[PBEsol+DMFT at 600 K with no U on the anions] KLaTcO4 [P4/nmm], double counting: following, kelvin: 600: share of the density of states projected onto magnetic ions at the poorer gap edge in dynamical mean-field theory (0 if there is no gap or a wide band sets it) = 0.0 %
[PBEsol] cubic AlAs, at a pressure of 4 GPa: VRH Poisson's ratio = 0.302, isotropic aggregate VP = 6.044 km/s, transverse acoustic velocity vT in polycrystalline form = 3.219 km/s, Debye temperature (elastic) = 383.8 K [experiment: AlAs (F-43m) at ambient pressure: Poisson's ratio = 0.27, longitudinal speed of sound = 5.7 km/s (approximate, derived from GaAs/AlAs superlattice line frequencies with elastic model, along growth axis, Raman folded acoustic phonons), Debye temperature = 416 K (single crystal)]